beta-copper(I) iodide (P-3m1), conduction electrons / HSE06 + SOC / max. power factor/τ (T = 300 K) 2.1 ×10¹⁰ W/(m K² s) / max. power factor/τ (T = 600 K) 9.1 ×10¹⁰ W/(m K² s) / max. power factor/τ (T = 900 K) 26 ×10¹⁰ W/(m K² s)
TiIr/GaN (0001) / DFT-r2SCAN / interfacial energy per unit area (γ_int) -0.06 J/m2
intermetallic Zr6CuAg (I4/mmm) / DFT-r2SCAN / hyperbolic window width 0.00 eV / mean imaginary part of the interband dielectric function from 800 to 2500 nm 51
Nb3Sb(PO4)6 (R3) / DFT-r2SCAN / shear modulus 29.3 GPa / Young's modulus 74.4 GPa / Poisson's ratio ν 0.27 / D_calc 3.27 g/cm³ / K 52.5 GPa / elastic anisotropy index Aᵁ 1.4
K4PbSi2Se6 (C2) / r2SCAN+rVV10 / average Bader volume of K 21.7 Å3 / average Bader volume of Pb 27.6 Å3 / average Bader volume of Si 11.2 Å3 / average Bader volume of Se 40.6 Å3
potassium lutetium fluoride KLu3F10 (P63mc) / DFT-r2SCAN / E_above_hull 0.0 meV atom⁻¹ / crystal binding energy relative to isolated atoms 5.85 eV per atom / D_calc 6.86 g/cm³
C18H12CuKN2O2 (P-1) / r2SCAN+rVV10 / effective mass of holes in a direction inclined at 15° to [11−1] 17 m₀
tetraphosphorus hexasulfide (P21/m) / r2SCAN+rVV10 / effective mass of electrons at an angle of 16° to the normal of the (100) plane 0.73 m₀ / electron effective mass at 16° from the c axis 1.1 m₀ / electron effective mass me* along the b direction 1.5 m₀
rhodium palladium antimonide Rh3PdSb2 (Pmc21) / DFT-r2SCAN / bare plasma frequency ωpl 2.67 eV / rms Fermi velocity ⟨v_F²⟩^(1/2) 3.97 ×10⁵ m/s / bulk resistivity × electron mean free path 28.9 ×10⁻¹⁶ Ω m² / plasma frequency along the direction where it is lowest 2.03 eV / largest principal plasma frequency 3.25 eV / ρλ product along the best axis 21.4 ×10⁻¹⁶ Ω m²
Ti4CrNi3 (P4/mmm) / DFT-PBEsol / ΔEf -0.3 eV per atom
intermetallic Zr5Ru3 (P4/mmm) / DFT (LDA) / ΔEf -0.5 eV per atom
potassium cerium niobium oxide KCeNbO5 (C2/c) / r2SCAN shifted to the HSE06 gap / index of refraction at 589 nm approximately perpendicular to the bc-plane 1.84 / refractive index along the b axis at 589 nm 1.89 / 589 nm refractive index for polarization 5° off the c-axis 2.01
Si–Zr–O–N glass (37.8 at.% Si, 4.2 at.% Zr, 5.8 at.% O and 52.2 at.% N) / r2SCAN with HSE06's shift (remark: a learned potential made the glass) / theoretical E_Tauc 3.47 eV / refractive index at a wavelength of 633 nm 2.098
zirconium indium carbide Zr2InC (R3m) / PET-OMAD-S (machine-learned potential) / wavenumber of the lowest-lying optical phonon at the Brillouin zone centre (negative if imaginary) 77.09 cm⁻¹
TeSe2 (R-3m) / r2SCAN + SOC (remark: The undoped crystal's own electrons and holes change the coefficient by 10 μV/K or more up to 10¹⁹ per cm³ at 300 K, up to 10²⁰ at 600 K and up to 10²⁰ at 900 K, and the second set's often at heavier doping and lower temperature too. Those values, of which some even have their sign reversed, hang on the gap, and on giving electrons and holes the same relaxation time. r2SCAN usually makes a gap too narrow. HSE06 gives these bands a gap of 0.21 eV) / Seebeck coefficient S (undoped, DOS scattering, 300 K) -139 μV K⁻¹ / Seebeck coefficient S (undoped, DOS scattering, 600 K) -70 μV K⁻¹ / Seebeck coefficient S (undoped, DOS scattering, 900 K) -48 μV K⁻¹
scacchite (MnCl2) (R-3m) / r2SCAN+U+rVV10 shifted to the HSE06 gap / lowest photon energy with direct absorption coefficient α_dir ≥ 1 μm⁻¹ 5.79 eV / theoretical E_onset − Eg 1.12 eV / lowest photon energy with direct absorption coefficient α_dir ≥ 10 μm⁻¹ 6.50 eV / optical absorption coefficient for vertical transitions at a wavelength of 589 nm 0.00 per μm / ideal solar cell efficiency for a 0.5 μm thick absorber with direct absorption only 0.0 %